Simulation summary

gamma′-divanadium pentoxide, temperature: 300 by r2SCAN+rVV10 -> largest principal value of the r2SCAN BTE lattice thermal conductivity tensor at 300 K 3.55 W/m·K, κL (avg., isotopically pure, 300 K, r2SCAN-BTE) 2.36 W/m·K, Γ_4ph/Γ_total of heat-carrying phonons at 300 K (r2SCAN, BTE) 21.0 %, κ-weighted median phonon MFP (r2SCAN, BTE, 300 K) 4.5 nm, aa component of the lattice thermal conductivity tensor at 300 K (BTE with r2SCAN force constants) 1.64 W/m·K, r2SCAN lattice thermal conductivity κL in the b direction at 300 K from the phonon Boltzmann equation 3.55 W/m·K [expt.: V2O5 (Pmmn): thermal conductivity = 4.4 W/(m K) (298 K)]
LaNiP2V (100) surface [I-4m2], 5.7 Å film by HSE06 -> magnetic moment 0.40 μ_B/atom
Pd2RhSb4 [C2/m] by r²SCAN -> (ρλ)_max (worst transport axis) 28.7 ×10⁻¹⁶ Ω m²
GdO2Y [R-3m] by r²SCAN -> bulk modulus K 111 GPa
C7H10AgClN2O4 [P-1] by r2SCAN+rVV10 shifted to the HSE06 gap -> lowest photon energy with direct absorption coefficient α_dir ≥ 1 μm⁻¹ 4.13 eV, computed absorption threshold measured from the band-gap energy 0.08 eV, lowest photon energy with direct absorption coefficient α_dir ≥ 10 μm⁻¹ 5.51 eV, α_direct at λ = 589 nm 0.00 per μm, ideal PCE at 0.5 μm absorber thickness (direct transitions only) 0.0 %
NbNiTa (100) surface [Fddd], 6.3 Å film by r2SCAN+SOC (remark: doubtful: it includes the strain energy of another functional's geometry) -> surface formation energy 2.62 J m⁻²
TiNiSi-type LaPdSn by r²SCAN -> Pd–Sn nearest-neighbor distance 2.76 Å, La–Pd nearest-neighbor distance 3.18 Å
AsGeSe [Pnna], at 600 K by r2SCAN+rVV10 -> median phonon MFP for thermal transport 22 nm, median heat-carrier speed 1.7 km s⁻¹, median lifetime of heat-carrying phonons 12 ps
Bi2NiZr4 [I4/mcm] by r²SCAN -> DOS at EF 0.84 per eV per atom
Ba5Bi5In2 [C2/m] by r2SCAN+rVV10 -> density of states at the Fermi level with spin-orbit coupling 0.39 per eV per atom
β-YF3-type YF3(111)–Ce(111) interface by r2SCAN+rVV10 (remark: this method failed a lab check: a work of adhesion's change between two substrates) -> work of separation (WoS) 0.990 J m⁻², W_adh (upper limit 2 × metal surface energy) 0.988 J m⁻², angle of contact 108 degrees
ZnFeSiO4 [Cmcm] by r2SCAN+U -> electron effective mass along the c axis 0.32 m_e, me* along b 0.41 m_e, me*[100] 0.44 m_e
Sr4Ca2Mn2TiGe3O18 [P-3] by r²SCAN -> largest site-resolved magnetic moment 2.43 μ_B, saturation magnetisation μ_0M_s 0.00 T, lowest energy among non-FM spin configurations, referenced to FM -13 meV per magnetic atom
Bi2CuSc4 [P-4m2] by r2SCAN+rVV10 -> bulk modulus K 74 GPa
antimony telluride iodide [C2/m], at 600 K by r2SCAN+rVV10 -> 3rd-order/2nd-order force ratio in percent for thermal displacements with classical statistics 27, percent of heat-carrying phonon scattering due to four-phonon processes 20, coherences' conductivity κC as a percentage of total lattice thermal conductivity 15
dioxomolybdenum(VI) nitrate [P21/c] by HSE06 -> optical dielectric constant 2.83, optical index n 1.68, birefringence 0.140, optical reflectivity at photon energies below Eg 0.065, optical polarizability 13.1 Å³ per formula unit